FeNi₆Rh₂ (C2/m, No. 12)
functional: DFT (r2SCAN)
resistivity times mean free path along worst axis: 10.3 ×10⁻¹⁶ Ω m²
spin polarisation of current: 52 %

Sc2Cu2Ge3 (Cmcm)
functional: DFT (r2SCAN)
resistivity times mean free path along worst axis: 73.3 ×10⁻¹⁶ Ω m²

La₈CoRh₂Pt (P2/m, No. 10)
functional: DFT (r2SCAN)
resistivity times mean free path along worst axis: 39.5 ×10⁻¹⁶ Ω m²
spin polarisation of current: -5 %

Y₃Ir₂Ag (P4/mmm, No. 123)
functional: DFT (r2SCAN)
resistivity times mean free path along worst axis: 15.9 ×10⁻¹⁶ Ω m²

Rb₃ThPu₂S₆ (C2/m, No. 12)
functional: r2SCAN+rVV10
resistivity times mean free path along worst axis: 423 ×10⁻¹⁶ Ω m²
spin polarisation of current: 100 %

Y2Ru2Ge2C (C2/m)
functional: DFT (r2SCAN)
resistivity times mean free path along worst axis: 27.8 ×10⁻¹⁶ Ω m²

La3In7 (Cmmm)
functional: DFT (r2SCAN)
resistivity times mean free path along worst axis: 32.2 ×10⁻¹⁶ Ω m²

Sc₄Ni₂C₅ (Pmm2, No. 25)
functional: DFT (r2SCAN)
resistivity times mean free path along worst axis: 175 ×10⁻¹⁶ Ω m²

SnIrO₄ (Cmmm, No. 65)
functional: DFT (r2SCAN)
resistivity times mean free path along worst axis: 220 ×10⁻¹⁶ Ω m²

ZnHf₃N₂ (P6₃/mmc, No. 194)
functional: DFT (r2SCAN)
resistivity times mean free path along worst axis: 17.5 ×10⁻¹⁶ Ω m²

Pd₅AuIn₃ (P6₃/mcm, No. 193)
functional: DFT (r2SCAN)
resistivity times mean free path along worst axis: 14.6 ×10⁻¹⁶ Ω m²

Mg₃Ag₈ (C2/m, No. 12)
functional: DFT (r2SCAN)
resistivity times mean free path along worst axis: 11.0 ×10⁻¹⁶ Ω m²